compound; space group; theory; result
V2RbCsN4; F-43m; r2SCAN; "unit-cell volume 569.5 Å³; number of atoms in the cell 32"
B1 barium sulfide; -; PBE; "unit-cell volume 272.6 Å³; number of formula units Z 4"
NpAc2Tl2S6; C2/m; r2SCAN+rVV10; "unit-cell volume (Z = 2) 693.9 Å³; volume per atom 31.54 Å³"
AuK4RbSb2; R-3m; r2SCAN; unit-cell volume (hexagonal axes, 24 atoms) 897.6 Å³